First-principles data

[r²SCAN] MgZn3Sb3 in R-3: quadrupole coupling size (Zn) = 4.39 MHz, highest NQR line (Zn) = 1.23 MHz, field gradient Vzz (Sb) = 4.73 ×10²¹ V/m², field gradient's asymmetry (Sb) = 0.81, quadrupole coupling size (Sb) = 62.1 MHz, highest NQR line (Sb) = 17.0 MHz
[r²SCAN] MgPd2Ga2 in P4/mbm, #127: quadrupole coupling size (Pd) = 65.0 MHz, highest NQR line (Pd) = 19.4 MHz, field gradient Vzz (Ga) = 3.28 ×10²¹ V/m², field gradient's asymmetry (Ga) = 0.94, quadrupole coupling size (Ga) = 13.6 MHz, highest NQR line (Ga) = 7.70 MHz
[r²SCAN] CaCuSb2 in P4/nmm, #129: quadrupole coupling size (Cu) = 1.21 MHz, highest NQR line (Cu) = 0.607 MHz
[r²SCAN] ScCu4Si2 in P42/mnm: quadrupole coupling size (Cu) = 4.40 MHz, highest NQR line (Cu) = 2.26 MHz, field gradient Vzz (Si) = 1.52 ×10²¹ V/m², field gradient's asymmetry (Si) = 0.81
[r2SCAN+rVV10] potassium hexachloroniobate(IV) in P4/mnc, #128: quadrupole coupling size (Nb) = 99.6 MHz, highest NQR line (Nb) = 16.5 MHz
[r²SCAN] Co2AlB2 in P4/mbm: quadrupole coupling size (Al) = 0.961 MHz, highest NQR line (Al) = 0.266 MHz, field gradient Vzz (B) = -0.67 ×10²¹ V/m², field gradient's asymmetry (B) = 0.68, quadrupole coupling size (B) = 0.655 MHz, highest NQR line (B) = 0.352 MHz
[r2SCAN+rVV10] NaAuThSe3 in Cmcm, #63: quadrupole coupling size (Th) = 847 MHz, highest NQR line (Th) = 238 MHz
[r2SCAN+rVV10] RbEuPSe4 in P21/m, #11: quadrupole coupling size (Eu) = 160 MHz, highest NQR line (Eu) = 45.4 MHz, field gradient Vzz (P) = 0.57 ×10²¹ V/m², field gradient's asymmetry (P) = 0.52
[r2SCAN+U] calcium manganese pyrophosphate in P21/c, #14: quadrupole coupling size (Mn) = 17.9 MHz, highest NQR line (Mn) = 4.91 MHz
[r2SCAN+rVV10] CsBaTaSe4 in P21/m, #11: quadrupole coupling size (Ba) = 36.9 MHz, highest NQR line (Ba) = 20.7 MHz, field gradient Vzz (Ta) = -8.62 ×10²¹ V/m², field gradient's asymmetry (Ta) = 0.00, quadrupole coupling size (Ta) = 661 MHz, highest NQR line (Ta) = 142 MHz
[r²SCAN] Sc4Ni2CuAg in R-3m, #166: quadrupole coupling size (Cu) = 3.80 MHz, highest NQR line (Cu) = 1.90 MHz, field gradient Vzz (Ag) = -1.55 ×10²¹ V/m², field gradient's asymmetry (Ag) = 0.00
[r²SCAN] YWMnSi2 in I-4m2, #119: quadrupole coupling size (Mn) = 37.0 MHz, highest NQR line (Mn) = 11.1 MHz, field gradient Vzz (Si) = -2.10 ×10²¹ V/m², field gradient's asymmetry (Si) = 0.14
[r²SCAN] orthorhombic perovskite sodium magnesium fluoride: quadrupole coupling size (Mg) = 0.594 MHz, highest NQR line (Mg) = 0.159 MHz
[r2SCAN+rVV10] Fr2SnAs2S6 in P-3m1: quadrupole coupling size (As) = 156 MHz, highest NQR line (As) = 77.9 MHz, field gradient Vzz (S) = -15.8 ×10²¹ V/m², field gradient's asymmetry (S) = 0.97, quadrupole coupling size (S) = 26.5 MHz, highest NQR line (S) = 15.2 MHz
[r²SCAN] NbPtCu in P-6m2, #187: quadrupole coupling size (Cu) = 28.0 MHz, highest NQR line (Cu) = 14.0 MHz
[r2SCAN+rVV10] RbKTe2 in P-62m, #189: quadrupole coupling size (K) = 0.041 MHz, highest NQR line (K) = 0.022 MHz
[r2SCAN+rVV10] CsLaCdBr6 in P-31c, #163: quadrupole coupling size (Br) = 80.6 MHz, highest NQR line (Br) = 44.8 MHz
[r²SCAN] ScMg3In4 in I4/mmm, #139: quadrupole coupling size (In) = 118 MHz, highest NQR line (In) = 18.1 MHz
[r2SCAN+rVV10] Ba2GeSbAs in P21/m, #11: quadrupole coupling size (Sb) = 367 MHz, highest NQR line (Sb) = 98.6 MHz, field gradient Vzz (As) = 17.1 ×10²¹ V/m², field gradient's asymmetry (As) = 0.28, quadrupole coupling size (As) = 129 MHz, highest NQR line (As) = 65.2 MHz
[r2SCAN+rVV10] RbCaCdBr5 in C2/c, #15: quadrupole coupling size (Ca) = 2.31 MHz, highest NQR line (Ca) = 0.493 MHz, field gradient Vzz (Cd) = -4.04 ×10²¹ V/m², field gradient's asymmetry (Cd) = 0.54
[r2SCAN+U] Sr2PuRuO6 in P21/c, #14: quadrupole coupling size (Ru) = 150 MHz, highest NQR line (Ru) = 44.7 MHz
[r²SCAN] SrCaPt2Ga2 in P-3m1: quadrupole coupling size (Ca) = 1.15 MHz, highest NQR line (Ca) = 0.247 MHz, field gradient Vzz (Ga) = 14.6 ×10²¹ V/m², field gradient's asymmetry (Ga) = 0.00, quadrupole coupling size (Ga) = 60.2 MHz, highest NQR line (Ga) = 30.1 MHz
[r2SCAN+rVV10] C12H12Br2Cl2CuN2 in P-1, #2: quadrupole coupling size (Cu) = 18.7 MHz, highest NQR line (Cu) = 9.36 MHz, field gradient Vzz (Br) = 28.9 ×10²¹ V/m², field gradient's asymmetry (Br) = 0.29, quadrupole coupling size (Br) = 216 MHz, highest NQR line (Br) = 109 MHz
[r²SCAN] NiCu3Ga in Cmcm: quadrupole coupling size (Ga) = 5.23 MHz, highest NQR line (Ga) = 2.72 MHz
[r2SCAN+U] Sr2CuF6 in I4/mmm: quadrupole coupling size (Cu) = 139 MHz, highest NQR line (Cu) = 69.4 MHz
[r²SCAN] lithium ytterbium oxide in I41/amd, #141: quadrupole coupling size (O) = 1.30 MHz, highest NQR line (O) = 0.380 MHz
[r2SCAN+rVV10] Ca2LaInTe4 in P2/m, #10: quadrupole coupling size (In) = 10.6 MHz, highest NQR line (In) = 1.76 MHz
[r²SCAN] SrLaRh2N2 in P-4m2, #115: quadrupole coupling size (N) = 1.61 MHz, highest NQR line (N) = 1.26 MHz
[r²SCAN] ScVPd6 in P4/mmm, #123: quadrupole coupling size (V) = 2.29 MHz, highest NQR line (V) = 0.492 MHz
[r2SCAN+rVV10] C13H11NNiO6 in P-1, #2: quadrupole coupling size (Ni) = 3.02 MHz, highest NQR line (Ni) = 1.64 MHz
[r²SCAN] strontium zinc tungstate in P21/c, #14: quadrupole coupling size (Zn) = 1.01 MHz, highest NQR line (Zn) = 0.301 MHz, field gradient Vzz (W) = 1.42 ×10²¹ V/m², field gradient's asymmetry (W) = 0.63
[r2SCAN+rVV10] C18H20N2O4S2 in P-1, #2: quadrupole coupling size (S) = 2.56 MHz, highest NQR line (S) = 1.28 MHz